[SCAN+rVV10] TiSn2TaSe8 (C2/m, no. 12), neutral Sn interstitial (Sn_{i}), simulation box of 24 atoms: electronic DOS in a window of about ±0.4 eV centered on the Fermi energy = 0.341 states/eV per atom
[r²SCAN+rVV10 with HSE06 band edges] strontium (10-10) (P63/mmc)/copper gallium oxide (01-12) (R-3m) interface (remark: this method failed a lab check: a barrier's change between two metals on one substrate): Φ_Bn = 0.37 eV, Φ_Bp = 2.07 eV